DFT results

compound & space group & method & result \\
\hline
Pb$_{2}$SeTe & No. 156 & PET-OMat-S (machine-learned potential) & unit-cell volume 163.7 Å³; number of formula units Z 1 \\
InTiGa2 & P4/mmm & MS2 & unit-cell volume (4 atoms) 68.52 Å³ \\
AgPbSbS3 & P21/c & r2SCAN & unit-cell volume (24 atoms) 593.0 Å³ \\
Mg$_{3}$BeSe$_{2}$Te$_{2}$ & No. 25 & PBEsol & unit-cell volume (8 atoms) 214.3 Å³; volume per atom 26.78 Å³ \\
AlAg$_{2}$Sr$_{6}$ & No. 69 & r2SCAN & unit-cell volume (Z = 4) 1378 Å³ \\
RuScMg$_{2}$O$_{6}$ & No. 2 & r2SCAN & unit-cell volume 216.8 Å³; number of atoms in the cell 20; volume per atom 10.84 Å³ \\
AlAgRuTa & No. 119 & PET-OMat-S (machine-learned potential) & unit-cell volume (Z = 2) 127.9 Å³; volume per atom 15.99 Å³ \\
Au$_{5}$AgP & No. 123 & r2SCAN & unit-cell volume (Z = 1) 125.3 Å³; volume per atom 17.90 Å³ \\